First-principles data

[AM05] LiAgNaSb (P6₃mc): conventional cell volume = 172.6 Å³, number of formula units Z = 2
[HISS] Pd₃Li₂O₄ (Immm): cell volume V = 198.6 Å³, number of atoms in the cell = 18
[r2SCAN+rVV10] TiGeSe (P4/nmm): cell volume (6 atoms) = 101.4 Å³
[r2SCAN+rVV10] Cr₂MnGeTe₆ (R3): volume of the unit cell (hexagonal axes) = 787.8 Å³, number of formula units Z = 3
[DFT-PBE] thortveitite-type yttrium pyrosilicate: unit-cell volume (Z = 2) = 293.2 Å³
[revTPSS] Y2IrCo (P4/mmm): unit-cell volume = 76.50 Å³, number of atoms in the cell = 4
[PET-OMat-S (machine-learned potential)] CdHg2Zn2Se5 (R3m): unit cell volume (hexagonal axes) = 830.5 Å³, number of formula units Z = 3, volume per atom = 27.68 Å³
[DFT-PBEsol] B2 MnNi: unit-cell volume (2 atoms) = 23.62 Å³
[PET-OMat-S (machine-learned potential)] Ir3WO8 (Immm): unit-cell volume (Z = 2) = 269.9 Å³, volume per atom = 11.25 Å³
[SevenNet-l3i5 (machine-learned potential)] SnGaRu₆ (P6̄m2): volume of the conventional unit cell = 118.7 Å³, number of atoms in the cell = 8
[DFT (r2SCAN)] PtPd₃ (I4/mmm): unit cell volume = 119.8 Å³, number of formula units Z = 2
[PET-OMat-S (machine-learned potential)] Rh₃TiSc₂ (P4/mmm): cell volume V = 97.64 Å³, number of atoms in the cell = 6
[PET-OMAD-S (machine-learned potential)] zinc-blende magnesium selenide (F4̄3m): volume of the unit cell (8 atoms) = 209.2 Å³, volume per atom = 26.15 Å³
[hybrid DFT (HSE06)] Mo₈W (I4/mmm): volume of the conventional unit cell (18 atoms) = 278.1 Å³
[PET-OMAD-S+D3(BJ) (machine-learned potential)] In₂PN (P3m1): cell volume V = 78.66 Å³, number of atoms in the cell = 4
[hybrid DFT (HSE06)] Mg3Al2Se6 (R-3m): unit cell volume (hexagonal axes) = 779.5 Å³, number of atoms in the cell = 33, volume per atom = 23.62 Å³
[DFT-PBEsol] TiSi₃C₄ (P3m1): cell volume V = 87.67 Å³, number of formula units Z = 1
[PET-OMat-S (machine-learned potential)] monoclinic HfO2 (P21/c): unit cell volume = 140.1 Å³, number of atoms in the cell = 12
[DFT (r2SCAN)] RbNa₂PS₄ (I4̄2m): cell volume V (Z = 2) = 414.4 Å³
[DFT (r2SCAN)] Dy3O4I (P4/mmm): unit cell volume (8 atoms) = 142.8 Å³, volume per atom = 17.85 Å³
[DFT-PBEsol] Sn₄Au₂Pd (R3̄m): unit cell volume (hexagonal axes, Z = 3) = 474.3 Å³
[r2SCAN+D3(BJ)] W₂SnO₈ (P3̄m1): cell volume V = 171.3 Å³, number of formula units Z = 1, volume per atom = 15.57 Å³
[vdW-DF2] Ag₄Mg₂La (I4/mmm): conventional cell volume = 321.7 Å³, number of formula units Z = 2, volume per atom = 22.98 Å³
[hybrid DFT (HSE06)] Sc2SnSeS3 (Cm): unit-cell volume (14 atoms) = 346.1 Å³